{"compound": "WC-type zirconium monotelluride", "method": "r2SCAN meta-GGA", "theoretical density [g/cm³]": 7.49, "energy above the convex hull of competing phases [meV/atom]": -25, "cohesion energy [eV per atom]": 5.02, "total density of states (TDOS) at EF [per eV per atom]": 0.12}